Simulation summary

CuSi in Pm-3m
functional: rSCAN
volume of the unit cell (Z = 1): 26.62 Å³

SrNaAs in Pnma
functional: HSE06+D3
cell volume: 303.6 Å³
number of atoms in the cell: 12
volume per atom: 25.30 Å³

tetradymite-type Sb2SeTe2 in R-3m
functional: HSE06+D3
cell volume (hexagonal axes): 455.2 Å³
number of formula units Z: 3

Na2MgSe2 in Ibam
functional: PET-OMat-S (machine-learned potential)
volume of the conventional unit cell (20 atoms): 523.1 Å³
volume per atom: 26.15 Å³